- ordered Sc3Cu2Al0.5In0.5 (space group I4/mmm): AM05 unit cell volume (24 atoms) 426.3 Å³, volume per atom 17.76 Å³
- HfO4Te (space group Pna21): r²SCAN unit cell volume (24 atoms) 319.9 Å³
- manganese ruthenium carbide Mn6Ru2C (space group I4/mmm): r²SCAN unit cell volume (Z = 2) 235.1 Å³
- manganese niobium oxide MnNbO4 (space group I-4m2): vdW-DF-C09 unit cell volume 143.0 Å³, number of atoms in the cell 12
- Co-Ni-Pt compound CoNi2Pt3 (space group Cmmm): r²SCAN unit cell volume 316.6 Å³, number of atoms in the cell 24
- ordered Zn0.25Cd0.75O (space group Pmmm): MACE-MPA-0 (machine-learned potential) unit cell volume (8 atoms) 102.1 Å³
- rubidium scandium chloride RbScCl3 (space group P63/mmc): r²SCAN unit cell volume 272.6 Å³, number of formula units Z 2
- HfZr3Fe6Al2 (space group R3m): r²SCAN unit cell volume (hexagonal axes) 547.2 Å³, number of formula units Z 3
- Ge2Si2TaTi3 (space group Pmmm): PBEsol unit cell volume (Z = 1) 121.5 Å³
- AlBr6Sb (space group C2/m): HSE06+D3 unit cell volume 1190 Å³, number of atoms in the cell 32
- UAuGa5 (space group P4/mmm): r²SCAN unit cell volume (7 atoms) 133.9 Å³, volume per atom 19.13 Å³
- Pt4Ge5 (space group P21/m): r²SCAN unit cell volume 313.0 Å³, number of atoms in the cell 18
- zirconium vanadium gallium carbide Zr2V4Ga3C3 (space group C2/c): r²SCAN unit cell volume (Z = 4) 623.0 Å³, volume per atom 12.98 Å³
- Mn-Fe-Ga compound Mn4FeGa (space group C2/m): HSEsol (remark: doubtful) unit cell volume 181.7 Å³, number of formula units Z 2
- titanium nickel tin sulfide TiNiSnS3 (space group P21/m): r²SCAN+rVV10 unit cell volume 222.5 Å³, number of atoms in the cell 12
- ordered CdPbP0.5As1.5 (space group C2): PBEsol unit cell volume 459.7 Å³, number of atoms in the cell 16
- cubic pyrochlore AgO3Sb: PBE unit cell volume 1134 Å³, number of atoms in the cell 80
- barium palladium germanide BaPd4Ge4 (space group I4/m): MACE-MPA-0 (machine-learned potential) unit cell volume (18 atoms) 362.1 Å³
- Al4As3N (space group P-43m): SevenNet-l3i5 (machine-learned potential) unit cell volume 155.8 Å³, number of formula units Z 1
- Sn4Te3S2Se3 (space group Cm): LDA unit cell volume (24 atoms) 625.1 Å³
- BiAuTe (space group C2/c): r²SCAN+rVV10 unit cell volume (24 atoms) 682.1 Å³, volume per atom 28.42 Å³
- AlB2N3 (space group Cmc21): PET-MAD-S 1.6 (machine-learned potential) unit cell volume 173.5 Å³, number of atoms in the cell 24
- Fe-Ni compound FeNi5 (space group P2/m): HSE12 unit cell volume (Z = 1) 68.65 Å³, volume per atom 11.44 Å³
- γ-CuI: revTPSS unit cell volume (8 atoms) 215.2 Å³
- Sc2PBrCl2 (space group P4/mmm): PBE unit cell volume 143.6 Å³, number of formula units Z 1, volume per atom 23.94 Å³
- NaWF4 (space group P2/c): r²SCAN+U unit cell volume 166.1 Å³, number of formula units Z 2, volume per atom 13.84 Å³
- rubidium barium oxide Rb2BaO2 (space group P21/c): r²SCAN+rVV10 unit cell volume 501.6 Å³, number of formula units Z 4
- titanium cobalt silicide TiCoSi (space group C2/m): HSE06 unit cell volume 168.9 Å³, number of formula units Z 4
- Cu4SiTe4 (space group Pnma): r²SCAN unit cell volume 864.7 Å³, number of atoms in the cell 36
- OSb2Sr2Zn2 (space group P63/mmc): r²SCAN unit cell volume (14 atoms) 338.7 Å³, volume per atom 24.19 Å³
- potassium silver fluoride K3AgF4 (space group P63/mmc): r²SCAN unit cell volume 278.7 Å³, number of formula units Z 2
- Sr2ErRuO6 (space group P21/c): PBE unit cell volume 275.8 Å³, number of atoms in the cell 20